Calculations on Ag₃AuS₂ [R32, No. 155] with SG4 yield a cell volume (hexagonal axes) of 410.1 Å³, a number of formula units Z of 3 and a volume per atom of 22.79 Å³.
Calculations on CGe₃PbSi₃ [Amm2, No. 38] with DFT-r2SCAN yield a unit cell volume (16 atoms) of 308.0 Å³.
With DFT-PBEsol, we obtain for As₄CHf₅ [R3̄m, No. 166] a volume of the unit cell (hexagonal axes) of 531.8 Å³ and a number of atoms in the cell of 30.
Calculations on PdCl3F [Cm] with r²SCAN+SOC yield a unit cell volume of 406.6 Å³ and a number of atoms in the cell of 20.
With DFT-r2SCAN, we obtain for ScGaO3 [P63/mmc] a conventional cell volume of 109.9 Å³, a number of atoms in the cell of 10 and a volume per atom of 10.99 Å³.
With r²SCAN+rVV10, we obtain for In₂Mg₃Pd₄ [R3̄m, No. 166] a cell volume (hexagonal axes) of 470.1 Å³ and a number of atoms in the cell of 27.
With DFT-r2SCAN, we obtain for HfMn₈Ti₂Zn [Cm, No. 8] a unit cell volume of 354.0 Å³, a number of formula units Z of 2 and a volume per atom of 14.75 Å³.
Calculations on Cm₂S₃ [Pnma, No. 62] with DFT-r2SCAN yield a volume of the unit cell (20 atoms) of 459.2 Å³ and a volume per atom of 22.96 Å³.
With BLYP, we obtain for Ir₂NbO₈V [Pmmm, No. 47] a volume of the conventional unit cell (Z = 1) of 138.5 Å³.
With r²SCAN+rVV10, we obtain for CsAt [Pm-3m] a conventional cell volume (Z = 1) of 99.92 Å³.
With DFT-PBEsol, we obtain for PdV₂ [P4/nmm, No. 129] a volume of the conventional unit cell of 81.04 Å³ and a number of atoms in the cell of 6.
Calculations on C₈Hf₂Ta₃W₃ [P2/m, No. 10] with MACE-MPA-0 (machine-learned potential) yield a unit cell volume (16 atoms) of 177.9 Å³.
Calculations on NaO₆Si₂V [C2/c, No. 15] with vdW-DF2 yield a conventional cell volume (Z = 4) of 452.0 Å³.
With SevenNet-0+D3(BJ) (machine-learned potential), we obtain for Al₂BiLaO₆ [P4₂/mcm, No. 132] a volume of the conventional unit cell (20 atoms) of 215.3 Å³.
Calculations on CGe₅Si₆ [C2, No. 5] with DFT-PBEsol yield a unit cell volume (24 atoms) of 454.1 Å³.
With DFT-PBEsol, we obtain for corundum-type In₂O₃ a volume of the conventional unit cell (hexagonal axes) of 379.9 Å³ and a number of atoms in the cell of 30.